hybrid DFT (HSE06) predicts that CsSrCl3 (P4/mbm) has a volume of the unit cell of 360.7 Å³, a number of atoms in the cell of 10 and a volume per atom of 36.07 Å³.

TM gives ferroelectric lithium niobate a volume of the unit cell (hexagonal axes, 30 atoms) of 316.3 Å³.

HSEsol gives orthorhombic distrontium silicide (#62) a volume of the unit cell of 388.0 Å³ and a number of formula units Z of 4.

B3LYP gives PbCuAsS<sub>3</sub> (#31) a volume of the unit cell of 622.8 Å³ and a number of formula units Z of 4.